Computed values

crystal; theory; remark; Cahill minimum lattice thermal conductivity at 300 K [W/m-K]; Cahill–Pohl κ_min in the high-temperature limit [W/m-K]; longitudinal sound speed c_L [km s⁻¹]; transverse speed of sound [km s⁻¹]
a-B₀.₅₂H₀.₂₃N₀.₁₅Si₀.₁ (ρ = 2.345 g/cm³); r2SCAN+rVV10; a learned potential made the glass; 1.9; 3.4; 10.9; 6.32
amorphous Ge23In15Te62; r2SCAN+rVV10; "a learned potential made the glass; its conductivities tend to be high"; 0.27; 0.27; 2.41; 1.32
a-Hf₀.₇₃Ti₀.₂₇O₂; r2SCAN+rVV10; a learned potential made the glass; 0.98; 1.1; 5.10; 2.61
a-SnO₂-ZnO-Ga₂O₃ (43.8 mol% ZnO and 12.4 mol% Ga₂O₃, balance SnO₂); r2SCAN+rVV10; a learned potential made the glass; 0.99; 1.1; 5.32; 2.71
a-Si₀.₉₅Ge₀.₀₅O₂; r2SCAN+rVV10; "a learned potential made the glass; the cells have voids"; 0.99; 1.1; 5.77; 3.44
amorphous Hf70Al30 oxynitride with 32% N; r2SCAN+rVV10; a learned potential made the glass; 1.0; 1.1; 5.29; 2.76
a-Ge₄₀In₁₄Se₄₆; r2SCAN+rVV10; "a learned potential made the glass; its conductivities tend to be high"; 0.40; 0.41; 3.11; 1.72
a-Al₂O₃-SiO₂-BaO-SrO (24.8 mol% SiO₂, 12.4 mol% BaO and 7.8 mol% SrO, balance Al₂O₃); r2SCAN+rVV10; a learned potential made the glass; 1.1; 1.4; 6.33; 3.53
amorphous Sn59In27Ga14 oxide; r2SCAN+rVV10; a learned potential made the glass; 0.95; 1.1; 5.21; 2.63
a-(TeO₂)₀.₈(Li₂O)₀.₁₅(Nb₂O₅)₀.₀₅; r2SCAN+rVV10; a learned potential made the glass; 0.62; 0.65; 3.33; 1.92
a-As₁₅Se₅₁Te₃₄; r2SCAN+rVV10; "a learned potential made the glass; its conductivities tend to be high"; 0.23; 0.24; 2.08; 1.12
a-Si₀.₀₈C₀.₈₃N₀.₀₉ (ρ = 2.609 g/cm³); r2SCAN+rVV10; a learned potential made the glass; 1.8; 3.5; 12.1; 7.03